Compound  Symmetry  System  Theory  Remark  Result
strontium zinc silicide SrZnSi  #194  -  optB86b-vdW  -  density of states within about 0.2 eV of the Fermi level 0.238 states/eV per atom
titanium indium lead nitride Ti<sub>4</sub>InPbN<sub>2</sub>  #187  under biaxial strain of -3.6% in the (0001) plane, other dimensions fixed  r²SCAN-L  -  density of states within about 0.2 eV of the Fermi level 0.632 states/eV per atom; energy relative to the unstrained cell 34.44 meV/atom; mean in-plane stress, positive in tension -10.14 GPa
La-Ru-Zn compound La<sub>6</sub>Ru<sub>2</sub>Zn  #12  -  HSE06  -  density of states within about 0.2 eV of the Fermi level 0.819 states/eV per atom
Ti-In compound Ti<sub>3</sub>In  #123  -  r²SCAN+SOC  -  density of states within about 0.2 eV of the Fermi level 1.294 states/eV per atom; mean Fermi velocity 2.446 10⁵ m/s
Mg2HgN2  I4/mmm  -  PBEsol+D3(BJ)  -  density of states within about 0.2 eV of the Fermi level 0.241 states/eV per atom
Pt-Zn-Sn compound Pt<sub>3</sub>Zn<sub>2</sub>Sn  #164  -  AM05  -  density of states within about 0.2 eV of the Fermi level 0.424 states/eV per atom
NiPtAgCuAl4  Pmm2  -  MS2  -  density of states within about 0.2 eV of the Fermi level 0.270 states/eV per atom
Hf-Nb compound HfNb  #11  -  LDA  -  density of states within about 0.2 eV of the Fermi level 1.386 states/eV per atom; mean Fermi velocity 2.855 10⁵ m/s
scandium cobalt carbide ScCoC<sub>2</sub>  #129  (100) surface, 11.6 Å slab  PBEsol  -  density of states within about 0.2 eV of the Fermi level 0.277 states/eV per atom
Zr-Co-Sn compound Zr<sub>2</sub>Co<sub>2</sub>Sn  #127  (101) surface, 11.9 Å slab  HSEsol  -  density of states within about 0.2 eV of the Fermi level 0.416 states/eV per atom
BePbPAs  #24  in the unit cell of BeSnPAs  PBEsol  -  density of states within about 0.2 eV of the Fermi level 0.055 states/eV per atom
La-Y-Cd compound LaY<sub>4</sub>Cd<sub>5</sub>  #123  in the unit cell of LaY<sub>4</sub>In<sub>5</sub>  r2SCAN  -  density of states within about 0.2 eV of the Fermi level 0.942 states/eV per atom
V-Mo compound VMo<sub>2</sub>  #139  -  GW (G₀W₀@PBEsol)  -  density of states within about 0.2 eV of the Fermi level 0.426 states/eV per atom; mean Fermi velocity 7.117 10⁵ m/s
Ca-Mg-Ag compound CaMg<sub>2</sub>Ag<sub>2</sub>  #139  under biaxial strain of +2% in the (100) plane, other dimensions fixed  r2SCAN  -  density of states within about 0.2 eV of the Fermi level 0.469 states/eV per atom; energy relative to the unstrained cell 6.135 meV/atom; mean in-plane stress, positive in tension 2.012 GPa
zirconium selenide ZrSe<sub>2</sub>  #129  in the unit cell of PuSe<sub>2</sub>  HSE06  -  density of states within about 0.2 eV of the Fermi level 0.352 states/eV per atom
Hf2WIn  P4/mmm  -  r2SCAN  -  density of states within about 0.2 eV of the Fermi level 0.460 states/eV per atom; mean Fermi velocity 4.956 10⁵ m/s; Drude plasma energy (mean over directions) 4.053 eV; Drude plasma energy (in the basal plane) 4.232 eV; Drude plasma energy (along c) 3.668 eV; resistivity times mean free path, ρλ (mean over directions) 16.46 10⁻¹⁶ Ω m²
W<sub>4</sub>SiC<sub>2</sub>P  #187  in the unit cell of Nb<sub>4</sub>SiC<sub>2</sub>P  BEEF-vdW  -  density of states within about 0.2 eV of the Fermi level 0.563 states/eV per atom
Zr<sub>4</sub>GeC<sub>2</sub>Se  #187  -  r²SCAN+rVV10  -  density of states within about 0.2 eV of the Fermi level 0.354 states/eV per atom
Rh-Ga compound RhGa<sub>4</sub>  #114  (001) surface, 9.7 Å slab  HSE12  doubtful  density of states within about 0.2 eV of the Fermi level 0.171 states/eV per atom
La-Zr compound La<sub>4</sub>Zr  #166  external pressure of 2 GPa  HISS  -  density of states within about 0.2 eV of the Fermi level 1.138 states/eV per atom
palladium niobium telluride PdNb<sub>2</sub>Te<sub>6</sub>  #12  atomically thin sheet, 1L nanosheet  r²SCAN+D3(BJ)  -  density of states within about 0.2 eV of the Fermi level 0.258 states/eV per atom
Sr-Mg-Pt-Ga compound SrMgPt<sub>2</sub>Ga<sub>4</sub>  #38  -  WC  -  density of states within about 0.2 eV of the Fermi level 0.327 states/eV per atom
copper magnesium platinum antimonide CuMgPtSb  #216  -  LDA  -  density of states within about 0.2 eV of the Fermi level 0.294 states/eV per atom; mean Fermi velocity 5.839 10⁵ m/s
Zr-Ti-Ga compound ZrTi<sub>2</sub>Ga<sub>4</sub>  #139  -  LDA  -  density of states within about 0.2 eV of the Fermi level 0.711 states/eV per atom